## CdTe, biaxially strained by +3% in the (001) plane
Stillinger-Weber (force field) results
lowest ω_opt(Γ) (< 0 if imaginary): 163.7 cm-1

## KSb₂NbO₆ (P4mm)
PBE+D3(BJ) results
lowest ω_opt(Γ) (< 0 if imaginary): -134.6 cm-1

## rock-salt HfN (Fm-3m), +3% biaxial strain in the (001) plane
r2SCAN meta-GGA results
lowest ω_opt(Γ) (< 0 if imaginary): 408.9 cm-1

## Ba₂LaTaO₆ (R-3), biaxially strained by +3% in the (0001) plane
r2SCAN meta-GGA results
lowest ω_opt(Γ) (< 0 if imaginary): 77.11 cm-1

## InP, uniaxially strained by -1% along [111]
PET-OMat-S+D3(BJ) (machine-learned potential) results
lowest ω_opt(Γ) (< 0 if imaginary): 298.0 cm-1

## RuPdSi₂ (P4/mmm)
PET-OMat-S (machine-learned potential) results
lowest ω_opt(Γ) (< 0 if imaginary): 48.78 cm-1

## Sr2HfTiO6 (Pmm2)
SevenNet-0 (machine-learned potential) results
lowest ω_opt(Γ) (< 0 if imaginary): -146.4 cm-1

## TiTaC (P3m1)
DFT (PBEsol) results
lowest ω_opt(Γ) (< 0 if imaginary): 168.9 cm-1

## gamma-MoC (P-6m2), at 5 GPa
DFT (PBE) results
lowest ω_opt(Γ) (< 0 if imaginary): 539.8 cm-1

## AlB2-type TaB2 (P6/mmm), -2% biaxial strain in the (11-20) plane
r2SCAN meta-GGA results
lowest ω_opt(Γ) (< 0 if imaginary): 401.0 cm-1
EPC constant λ: 0.987
mean free path of electrons at 300 K: 6.540 nm

## AuCu3-type YIn₃, biaxially strained by +1% in the (001) plane
PET-OMat-S (machine-learned potential) results
lowest ω_opt(Γ) (< 0 if imaginary): 82.47 cm-1

## Cs₂SeCl₆ (Fm-3m)
DFT (PBEsol) results
lowest ω_opt(Γ) (< 0 if imaginary): 47.74 cm-1